Computed values

- MnB (manganese monoboride) in I4₁/amd: optB88-vdW total spin moment per formula unit 1.69 μB
- hexagonal gadolinium oxide: r2SCAN (remark: other calculations of this phase find no net moment) total spin moment per formula unit 14.0 μB
- AgAuSe₂ in C2/m: r²SCAN+rVV10 total magnetic moment 0.00 μB per formula unit
- Sc₃Hg₄N₂ in P-3m1: r²SCAN+rVV10 total spin moment per formula unit 0.00 μB
- Mo₃PbO₈ in Immm: PBEsol (remark: another spin order may be lower) net magnetisation per formula unit 2.00 μ_B
- NaYMn₃O₈ in P3m1: PBE+U (remark: another spin order may be lower) magnetic moment 9.00 μB/formula unit
- Ca2LuNbO6 in P21/c: r2SCAN magnetic moment per formula unit 0.00 μB
- AlBO₃ (aluminum orthoborate) in Cc: r2SCAN total spin moment per formula unit 0.00 μB